Calculated properties

MACE-MPA-0 (machine-learned potential) predicts that ThSi (Pnma) has a volume of the unit cell (Z = 4) of 190.9 Å³. DFT-r2SCAN predicts that As1 Ge1 In2 (P-4m2) has a volume of the unit cell of 114.8 Å³ and a number of atoms in the cell of 4. DFT-PBE gives B2 C2 Ce1 (P4/mbm) a volume of the unit cell (Z = 2) of 108.9 Å³. r2SCAN+rVV10 predicts that La8 Sb3 Si3 (C2) has a volume of the unit cell (28 atoms) of 854.8 Å³. DFT-r2SCAN predicts that K4Ba4Hg4BiSb3 (P-43m) has a volume of the unit cell (Z = 1) of 580.0 Å³. LDA+U predicts that Cr1 F6 Zn1 (R-3) has a volume of the unit cell (hexagonal axes) of 265.4 Å³ and a number of atoms in the cell of 24. DFT-r2SCAN predicts that Sc3Ru3SiSb2 (P-62m) has a volume of the unit cell of 158.4 Å³ and a number of atoms in the cell of 9. revPBE predicts that Nb1 W1 (Pm-3m) has a volume of the unit cell of 34.52 Å³, a number of formula units Z of 1 and a volume per atom of 17.26 Å³. r2SCAN+rVV10 predicts that C18H34N4O6 (P-1) has a volume of the unit cell of 491.7 Å³ and a number of atoms in the cell of 62. DFT (LDA) predicts that Al1 Be2 Cu1 Te4 (I-42m) has a volume of the unit cell (Z = 2) of 382.4 Å³. DFT-r2SCAN predicts that CrPd6Ag (P4/mmm) has a volume of the unit cell (8 atoms) of 120.6 Å³. PET-MAD-S 1.6 (machine-learned potential) gives Ag2 Ca1 S2 (P-3m1) a volume of the unit cell (Z = 1) of 104.3 Å³. DFT-r2SCAN predicts that Al2 Cu1 Ga1 La1 (I4mm) has a volume of the unit cell of 192.9 Å³ and a number of atoms in the cell of 10. PET-OMat-S (machine-learned potential) gives Co1 Re2 Si1 (F-43m) a volume of the unit cell of 216.0 Å³ and a number of formula units Z of 4. DFT-PBE gives Pb1 Si5 Sn2 (Pm) a volume of the unit cell (Z = 1) of 210.4 Å³. SevenNet-0 (machine-learned potential) gives Co1 Mn2 N1 (P-6m2) a volume of the unit cell of 40.95 Å³ and a number of atoms in the cell of 4. DFT-r2SCAN gives As1 Ni1 Ti1 (Pnma) a volume of the unit cell of 163.1 Å³ and a number of atoms in the cell of 12. PET-OMat-S+D3(BJ) (machine-learned potential) predicts that Mg4 S2 Se1 Te1 (Amm2) has a volume of the unit cell of 408.7 Å³ and a number of formula units Z of 2. DFT-r2SCAN gives Ir1 Si1 Y2 (P21/m) a volume of the unit cell of 177.1 Å³ and a number of formula units Z of 2. DFT-PBEsol predicts that As3 Hg2 Li5 Se12 (I-4) has a volume of the unit cell (Z = 2) of 1059 Å³ and a volume per atom of 24.07 Å³. DFT-r2SCAN predicts that La1 Nb6 Sn6 (Immm) has a volume of the unit cell of 565.0 Å³ and a number of formula units Z of 2. r2SCAN+rVV10 gives F2 Nb1 Se1 (P-1) a volume of the unit cell of 1534 Å³ and a number of atoms in the cell of 80. DFT-r2SCAN predicts that Re1 W7 (P-4m2) has a volume of the unit cell of 128.3 Å³ and a number of formula units Z of 1. DFT-r2SCAN predicts that Ge1 Pt1 Si1 Ti2 (I4/m) has a volume of the unit cell (Z = 8) of 607.8 Å³. DFT (LDA) predicts that ordered Si0.5Ge0.5O2 (I41/a) (remark: doubtful: it relaxed to a cell whose proportions differ from the given one's by over 8%) has a volume of the unit cell (24 atoms) of 246.1 Å³ and a volume per atom of 10.25 Å³. r2SCAN0 predicts that Be1 Cl2 (I213) has a volume of the unit cell (Z = 12) of 955.4 Å³. PET-OMat-S (machine-learned potential) gives Cu3 P2 Y1 (P-3m1) a volume of the unit cell of 89.94 Å³ and a number of atoms in the cell of 6. DFT-PBEsol gives B1 Ca1 N2 Na1 (I-4m2) a volume of the unit cell (10 atoms) of 175.2 Å³. DFT-HSE06 predicts that BaSnS3 (Pnma) has a volume of the unit cell (20 atoms) of 494.2 Å³. PET-OMat-S (machine-learned potential) predicts that RuNiSi2 (Pmn21) has a volume of the unit cell (Z = 2) of 103.8 Å³ and a volume per atom of 12.98 Å³. DFT-r2SCAN gives IrAu15Al32 (Im-3m) a volume of the unit cell of 1731 Å³ and a number of atoms in the cell of 96. DFT-PBEsol predicts that B2 Rh2 Sr1 (Fddd) has a volume of the unit cell (40 atoms) of 591.9 Å³.